Calculated properties

Crystal	Symmetry	Theory	Remark	Result
Ti₃MoN₄	Pm-3m	r2SCAN	-	conventional cell volume (Z = 1) 77.04 Å³
IrAl₃	P6₃/mmc	PBE	-	unit cell volume 124.8 Å³; number of atoms in the cell 8; volume per atom 15.60 Å³
LuAu₂In	Fm-3m	PBEsol	-	conventional cell volume 315.8 Å³; number of atoms in the cell 16
Ti₅N₂	C2/c	r2SCAN	-	unit cell volume 367.4 Å³; number of formula units Z 4
r-boron nitride	R3m	r2SCAN+D4	-	unit cell volume (hexagonal axes, Z = 3) 53.40 Å³
CsBiS2	R3m	PET-MAD-S 1.6 (machine-learned potential)	-	cell volume V (hexagonal axes) 369.9 Å³; number of formula units Z 3
GaB₃Sb₂P₂	Cmm2	WC	-	unit cell volume 266.6 Å³; number of formula units Z 2
cubic titanium(IV) sulfide	-	PBEsol	-	cell volume V (48 atoms) 888.9 Å³
VAu₃	P6₃/mmc	PBEsol	not the ground state	cell volume V 131.1 Å³; number of atoms in the cell 8; volume per atom 16.39 Å³
Pd₅Cu₂Al	Pbam	r2SCAN	-	unit cell volume (16 atoms) 221.8 Å³; volume per atom 13.86 Å³
Ba₆Zn₂HgIn₃	Immm	MACE-MPA-0 (machine-learned potential)	-	conventional cell volume (24 atoms) 895.2 Å³
PH₄Br (phosphonium bromide)	P4/nmm	r2SCAN+D3(BJ)	-	unit cell volume 152.6 Å³; number of formula units Z 2